Within BEEF-vdW, W4S6TeSe (space group Pm, #6) is found to have a volume of the unit cell of 250.1 Å³ and a number of formula units Z of 1.
Within r2SCAN, MgIr4 (space group I4/m) is found to have a volume of the unit cell of 144.1 Å³, a number of formula units Z of 2 and a volume per atom of 14.41 Å³.
HfTiRuPtSb2 (space group Cc, #9) was studied in PBEsol, where its volume of the unit cell equals 476.1 Å³ and its number of formula units Z equals 4.
Within r²SCAN-L, ScLi4Sn (space group F-43m, #216) is found to have a volume of the unit cell (24 atoms) of 426.4 Å³.
Li2PbSn (space group F-43m) was studied in sX-LDA, where its volume of the unit cell equals 376.2 Å³ and its number of formula units Z equals 4.
Within r2SCAN, Cs3InF4 (space group R3m) is found to have a volume of the unit cell (hexagonal axes) of 636.2 Å³, a number of formula units Z of 3 and a volume per atom of 26.51 Å³.
KLiZnS2 (space group I-4m2, #119) was studied in PBEsol, where its volume of the unit cell equals 199.7 Å³ and its number of atoms in the cell equals 10.
Ba2Ag6In (space group P-3m1, #164) was studied in r2SCAN, where its volume of the unit cell (Z = 1) equals 224.7 Å³.
Within r²SCAN+rVV10, BiGeTe3 (space group P-31m, #162) is found to have a volume of the unit cell (10 atoms) of 340.4 Å³ and a volume per atom of 34.04 Å³.
SnCuS2 (space group Pmna) was studied in PBEsol, where its volume of the unit cell equals 152.7 Å³ and its number of formula units Z equals 2.
Zr3Ge2 (space group P4/mbm, #127) was studied in r2SCAN, where its volume of the unit cell (10 atoms) equals 194.9 Å³ and its volume per atom equals 19.49 Å³.
cubic Laves phase GdFe2 was studied in r2SCAN, where its volume of the unit cell equals 402.5 Å³ and its number of formula units Z equals 8.
Pb2CdS3 (space group P-3m1, #164) was studied in LDA, where its volume of the unit cell equals 278.5 Å³ and its number of atoms in the cell equals 12.
Within PET-OMat-S (machine-learned potential), Sr2CoPd3Al4 (space group P-4m2, #115) is found to have a volume of the unit cell of 198.2 Å³ and a number of atoms in the cell of 10.
Ba3Hf2O7 (space group I4/mmm) was studied in r²SCAN0, where its volume of the unit cell (Z = 2) equals 375.6 Å³ and its volume per atom equals 15.65 Å³.
Within PBEsol, KLi2AsS4 (space group I-42m) is found to have a volume of the unit cell of 348.5 Å³, a number of formula units Z of 2 and a volume per atom of 21.78 Å³.
Within r2SCAN, TiRuTe (space group F-43m) is found to have a volume of the unit cell of 227.3 Å³, a number of formula units Z of 4 and a volume per atom of 18.94 Å³.
Mg2CdBi2 (space group P-3m1, #164) was studied in r²SCAN+rVV10, where its volume of the unit cell (5 atoms) equals 141.8 Å³ and its volume per atom equals 28.36 Å³.
Within r²SCAN+rVV10, sodium barium orthovanadate (space group Cc, #9) is found to have a volume of the unit cell of 453.3 Å³ and a number of atoms in the cell of 28.
ferruccite (NaBF4) (space group Cmcm) was studied in r2SCAN, where its volume of the unit cell equals 278.9 Å³ and its number of atoms in the cell equals 24.
thallium bismuth disulfide (space group R-3m, #166) was studied in SevenNet-l3i5 (machine-learned potential), where its volume of the unit cell (hexagonal axes) equals 334.1 Å³, its number of atoms in the cell equals 12 and its volume per atom equals 27.84 Å³.
Within r2SCAN, MgHgTe2 (space group P3m1, #156) is found to have a volume of the unit cell of 277.4 Å³ and a number of formula units Z of 2.
HfWN2 (space group P-6) was studied in SevenNet-l3i5 (machine-learned potential), where its volume of the unit cell (Z = 3) equals 140.6 Å³.
Within PET-OMAD-S (machine-learned potential), Sr2RuAgN (space group P4/mmm, #123) is found to have a volume of the unit cell (Z = 1) of 107.8 Å³.
Within PET-OMat-S (machine-learned potential), RhCu2Al3 (space group Fmm2) is found to have a volume of the unit cell (24 atoms) of 339.4 Å³ and a volume per atom of 14.14 Å³.
Within HSE06, Mo2WPt6CuNi2 (space group Cmmm, #65) is found to have a volume of the unit cell (Z = 2) of 337.1 Å³ and a volume per atom of 14.05 Å³.
fcc metallic silver was studied in r2SCAN, where its volume of the unit cell equals 69.09 Å³, its number of atoms in the cell equals 4 and its volume per atom equals 17.27 Å³.
Within MACE-MPA-0 (a learned potential that was trained on PBE), at its own relaxed structure and not DFT's, α-stannous sulfide is found to have a volume of the unit cell (8 atoms) of 209.0 Å³.
Within r²SCAN+U, NaCuO2 (space group Pnnm) is found to have a volume of the unit cell of 89.76 Å³ and a number of formula units Z of 2.
Ta3VRh4 (space group I4/mmm, #139) was studied in PET-OMat-S (machine-learned potential), where its volume of the unit cell (Z = 2) equals 246.9 Å³ and its volume per atom equals 15.43 Å³.
Within r2SCAN, ThCr2Si2-type SrCo2P2 (space group I4/mmm, #139) is found to have a volume of the unit cell (10 atoms) of 164.7 Å³.
Within MACE-MPA-0 (machine-learned potential), NaRbTe (space group P-62m, #189) is found to have a volume of the unit cell (Z = 3) of 365.6 Å³.